Computed values

compound; space group; theory; remark; result
LiRhS2; P-3m1, No. 164; HSE06; -; cell volume V (Z = 1) 62.22 Å³
In3Ga3Sb2As2P2; Cm, No. 8; PBEsol; -; cell volume V (Z = 2) 629.1 Å³
monoclinic NiTi; -; PBEsol; -; "cell volume V 53.14 Å³; number of formula units Z 2"
ZrGa2Al; P4/mmm, No. 123; LDA; -; cell volume V (4 atoms) 65.22 Å³
HfNb2MoO6; R3, No. 146; PET-OMat-S (machine-learned potential); doubtful: it relaxed to a cell whose proportions differ from the given one's by over 8%; "cell volume V (hexagonal axes) 372.7 Å³; number of atoms in the cell 30; volume per atom 12.42 Å³"
Cd2HgZn3Se6; P3m1, No. 156; Stillinger-Weber (force field); -; cell volume V (Z = 1) 301.7 Å³
cubic SrCl2; -; CHGNet 0.3.0 (machine-learned potential); -; "cell volume V 347.7 Å³; number of formula units Z 4"
Pd5Pb3; Pbam, No. 55; PBE; -; cell volume V (16 atoms) 313.4 Å³
W2Mo2STe7; P3m1, No. 156; r2SCAN+rVV10; -; "cell volume V (12 atoms) 296.5 Å³; volume per atom 24.71 Å³"
Sc2AlN3; Immm, No. 71; PET-OMat-S (machine-learned potential); -; "cell volume V 127.2 Å³; number of formula units Z 2"
Mg2CdSnO4; Imm2, No. 44; SevenNet-0 (machine-learned potential); -; "cell volume V 269.0 Å³; number of atoms in the cell 16; volume per atom 16.81 Å³"
CIn4Cl6O; R3m; r2SCAN+D3(BJ); -; "cell volume V (hexagonal axes) 1086 Å³; number of atoms in the cell 36"
Zn7Se2S4Te; Cm, No. 8; PET-OMAD-S (machine-learned potential); -; "cell volume V 593.7 Å³; number of atoms in the cell 28; volume per atom 21.20 Å³"
TiRu3Al6; Amm2, No. 38; PBEsol; -; "cell volume V 280.1 Å³; number of atoms in the cell 20"
Pt4Se3S; P-1, No. 2; r²SCAN; -; "cell volume V 306.6 Å³; number of formula units Z 2; volume per atom 19.16 Å³"
In2GaSb3; Cc, No. 9; r²SCAN; -; cell volume V (24 atoms) 790.9 Å³
RbYSe2; P63/mmc, No. 194; r2SCAN+rVV10; -; "cell volume V 241.7 Å³; number of formula units Z 2"
MnPtAgGe; F-43m, No. 216; AM05; -; "cell volume V 243.2 Å³; number of atoms in the cell 16; volume per atom 15.20 Å³"
2H-Ag; -; SCAN; -; cell volume V (2 atoms) 34.22 Å³
GaO; Aea2, No. 41; r²SCAN; -; cell volume V (16 atoms) 232.2 Å³
Al3BSb4; P-43m, No. 215; PBEsol; -; cell volume V (Z = 1) 209.8 Å³
ZnCuSnSiAs4; I-4, No. 82; r²SCAN; -; cell volume V (Z = 2) 361.6 Å³
thortveitite-type Y2Si2O7; -; PBE0; -; "cell volume V 286.2 Å³; number of formula units Z 2"
HfSe15O32; Cm, No. 8; HSE06+D3; -; "cell volume V 1367 Å³; number of atoms in the cell 96; volume per atom 14.24 Å³"